DFT results

| Formula | Symmetry | Method | Result |
|---|---|---|---|
| triclinic PtAl₇ intermetallic | P1̄ | PBEsol | cell volume (Z = 1) 123.5 Å³; volume per atom 15.44 Å³ |
| tetragonal Cs₂BaU₂O₇ (cesium barium uranium oxide) | I4/mmm | r2SCAN+U | cell volume (Z = 2) 461.5 Å³ |
| tetragonal CeCoNiSb₂ (cerium cobalt nickel antimonide) | P4/nmm | r2SCAN | cell volume (Z = 2) 191.4 Å³ |
| rhombohedral SnSi₉ (tin silicide) | R3m | GFN1-xTB (tight binding) | cell volume (hexagonal axes) 684.5 Å³; number of atoms in the cell 30 |
| LiSi4C2N3 | Cmc21 | r2SCAN | cell volume 397.6 Å³; number of formula units Z 4; volume per atom 9.940 Å³ |
| MgBi2O6 | P-31m | PBEsol+D3 | cell volume (9 atoms) 116.4 Å³ |
| tetragonal Ru₃Mo₄ intermetallic | I4/mmm | r2SCAN | cell volume (Z = 2) 210.2 Å³ |
| tetragonal CdGa₂SnAs₄ (cadmium gallium tin arsenide) | I4̄2m | PBEsol | cell volume 403.4 Å³; number of atoms in the cell 16; volume per atom 25.21 Å³ |
| orthorhombic LiNdTi₂O₆ (lithium neodymium titanium oxide) | Pmc2₁ | r2SCAN | cell volume (20 atoms) 224.8 Å³; volume per atom 11.24 Å³ |
| trigonal Al₃N₂P | P3m1 | TPSS | cell volume 80.00 Å³; number of formula units Z 1 |
| hexagonal ScRh₃B₂ (scandium rhodium boride) | P6/mmm | r2SCAN+SOC | cell volume 75.31 Å³; number of atoms in the cell 6 |
| NaLiTaNbO6 | R3 | PBE | cell volume (hexagonal axes) 352.4 Å³; number of formula units Z 3; volume per atom 11.75 Å³ |
| tetragonal SnGe₄C₂Si | I4̄ | PBEsol | cell volume (16 atoms) 276.0 Å³ |
| orthorhombic CeBeSc₂N₄ (cerium beryllium scandium nitride) | Cmcm | r2SCAN | cell volume (32 atoms) 360.6 Å³ |
| tetragonal NbNi₂Al₃ intermetallic | P4/mmm | PET-OMat-S (machine-learned potential) | cell volume (Z = 1) 81.55 Å³ |
| hexagonal TaWSe₄ (tantalum tungsten selenide) | P6̄m2 | PBE+D3(BJ) | cell volume (Z = 1) 123.6 Å³ |
| orthorhombic TiVNb₂O₈ (titanium vanadium niobium oxide) | C222 | PBEsol | cell volume 289.1 Å³; number of atoms in the cell 24 |
| hexagonal CeMgGa intermetallic | P6̄2m | r2SCAN | cell volume (9 atoms) 222.8 Å³ |
| tetragonal NaInTe₂ (sodium indium telluride) | I4/mcm | r2SCAN+rVV10 | cell volume (Z = 4) 494.4 Å³ |
| Sn3Ge5 | Pm | PBEsol | cell volume (16 atoms) 434.0 Å³ |
| tetragonal TaRhCu₂ intermetallic | I4/mmm | vdW-DF | cell volume 116.8 Å³; number of atoms in the cell 8 |
| tetragonal Cd₂B₂SiO₇ | P4̄2₁m | SevenNet-0 (machine-learned potential) | cell volume (Z = 2) 247.7 Å³; volume per atom 10.32 Å³ |
| orthorhombic PbSn₂Se₃ (lead tin selenide) | Immm | PBEsol | cell volume 323.8 Å³; number of formula units Z 2 |
| orthorhombic Al₃PSb₂ | Imm2 | PET-OMat-S (machine-learned potential) | cell volume 320.1 Å³; number of atoms in the cell 12 |
| rhombohedral Y₂Sc₂Al₃N₇ (yttrium scandium aluminum nitride) | R3̄m | PET-MAD-S 1.6 (machine-learned potential) | cell volume (hexagonal axes) 458.0 Å³; number of formula units Z 3 |
| rhombohedral Mg₂SnGe(SO₄)₆ | R3 | r2SCANh | cell volume (hexagonal axes) 1290 Å³; number of formula units Z 3; volume per atom 12.65 Å³ |
| tetragonal YInN₂ (yttrium indium nitride) | P4/nmm | MACE-MPA-0+D3(BJ) (machine-learned potential) | cell volume 109.7 Å³; number of formula units Z 2 |
| orthorhombic Ca₈In₂O₁₁ (calcium indium oxide) | Cmcm | r2SCAN | cell volume 1129 Å³; number of atoms in the cell 84; volume per atom 13.44 Å³ |
| tetragonal LuMgBC₂ | I4̄m2 | r2SCAN | cell volume 169.3 Å³; number of formula units Z 2; volume per atom 16.93 Å³ |
| orthorhombic Ca₈MgZn₅ intermetallic | Amm2 | PBEsol | cell volume (28 atoms) 765.5 Å³; volume per atom 27.34 Å³ |
| β-Ag₂CdI₄ | I4̄2m | PET-OMat-S (machine-learned potential) | cell volume (Z = 2) 566.8 Å³ |
| BaBi2ZrO6 | R3 | r2SCAN | cell volume (hexagonal axes) 492.3 Å³; number of formula units Z 3; volume per atom 16.41 Å³ |